Calculated properties

MgGaAlSe4 (I-4), holes
functional: HSE06 with spin–orbit coupling
maximum power factor per unit relaxation time (PF/τ) at 300 K: 11 ×10¹⁰ W/(m K² s)
maximum power factor per unit relaxation time (PF/τ) at 600 K: 29 ×10¹⁰ W/(m K² s)
maximum power factor per unit relaxation time (PF/τ) at 900 K: 41 ×10¹⁰ W/(m K² s)

Na2RuO3 (sodium ruthenium oxide) (C2/m, no. 12)
functional: r2SCAN
bulk modulus B0: 107 GPa